Q: What does r²SCAN+rVV10 give for CrSCl (space group F-43m)?
A: The magnetic moment per formula unit is 0.00 μB.

Q: What does r²SCAN+rVV10 give for SnCaF₅ (space group No. 2)?
A: The magnetic moment per formula unit is 0.00 μB.

Task: estimate the r²SCAN+U result for Al₂MgO₄ spinel (space group No. 227).
Answer: magnetic moment per formula unit 0.00 μB

Task: estimate the r²SCAN+U result for AuCoRb₂O₄ (space group No. 38).
Answer: magnetic moment per formula unit 0.00 μB

Q: What does HSE06+D3 give for Ga₄CdP₄S (space group No. 8)?
A: The magnetic moment per formula unit is 0.00 μB.

Q: What does r²SCAN+rVV10 give for AlPd₂CsGe (space group No. 139)?
A: The magnetic moment per formula unit is 0.00 μB.

Q: What does r²SCAN+rVV10 give for SrPdTeO6 (space group P-31c)?
A: The magnetic moment per formula unit is 0.00 μB.

Q: What does DFT-PBE give for In₅Lu₄Rb (space group No. 123)?
A: The magnetic moment per formula unit is 0.00 μB.

Q: What does r²SCAN+rVV10 give for BiSrBaS₄ (space group No. 4)?
A: The magnetic moment per formula unit is 0.00 μB.

Task: estimate the r²SCAN+rVV10 result for K2CuP2O7 (space group P-421m).
Answer: magnetic moment per formula unit 0.00 μB

Task: estimate the DFT-r2SCAN result for In₃AgAs₂Te₂ (space group No. 115).
Answer: magnetic moment per formula unit 0.00 μB

Q: What does DFT-r2SCAN give for Ti₂Be₄Mg₃N₆ (space group No. 139)?
A: The magnetic moment per formula unit is 0.00 μB.

Task: estimate the r²SCAN+rVV10 result for UNbO4Cl2 (space group P21/m).
Answer: magnetic moment per formula unit 0.00 μB

Task: estimate the LDA (VWN) result for FeCl₂ (space group No. 166) (remark: other calculations of this phase find no net moment).
Answer: magnetic moment per formula unit 4.00 μB

Q: What does DFT-r2SCAN give for VNaF₄ (space group No. 14) (remark: other calculations of this phase find no net moment)?
A: The magnetic moment per formula unit is 2.00 μB.

Q: What does DFT-r2SCAN give for Sc₆Hf₄C₈Bi (space group No. 166)?
A: The magnetic moment per formula unit is 0.00 μB.

Task: estimate the PBE+rVV10L result for Co₈NbTa₂Ti (space group No. 160) (remark: another spin order may be lower).
Answer: magnetic moment per formula unit 1.16 μB

Q: What does DFT-r2SCAN give for InZr₃H (space group No. 221)?
A: The magnetic moment per formula unit is 0.00 μB.

Q: What does DFT-r2SCAN give for 3R beta-CuSCN?
A: The magnetic moment per formula unit is 0.00 μB.

Task: estimate the DFT-HSE06 result for Cd₂ZnFe₃ (space group No. 123) (remark: another spin order may be lower).
Answer: magnetic moment per formula unit 8.71 μB

Task: estimate the r²SCAN+U result for CrAlInF₆ (space group No. 5).
Answer: magnetic moment per formula unit 4.00 μB

Task: estimate the r²SCAN+rVV10 result for La₄C₂Cl₅ (space group No. 10).
Answer: magnetic moment per formula unit 0.00 μB

Task: estimate the rev-vdW-DF2 result for CrAu5 (space group C2/m) (remark: not the ground state).
Answer: magnetic moment per formula unit 4.10 μB

Q: What does r²SCAN+rVV10 give for Sn₂In₆Pd (space group No. 5)?
A: The magnetic moment per formula unit is 0.00 μB.